DFT results

At the r2SCAN level, tetragonal RuLaPF [P4/nmm] shows an unscreened plasma energy of the conduction electrons of 2.55 eV, a minimum principal-axis bare plasma energy ħω_p,min of 1.16 eV, a lowest bulk plasmon energy of 10.54 eV, a solar absorptance αs (opaque) of 60 %, a VLT (10 nm film) of 26 % and a spectral width of the hyperbolic regime of 0.16 eV.
According to r2SCAN, rhombohedral ordered Hf0.5Ti0.5C [R-3m] has an unscreened plasma energy of the conduction electrons of 3.77 eV, a lowest bulk plasmon energy of 22.23 eV, a solar absorptance αs (opaque) of 51 %, a VLT (10 nm film) of 30 %, a spectral width of the hyperbolic regime of 0.00 eV and an interband ε2 averaged over 800–2500 nm of 25.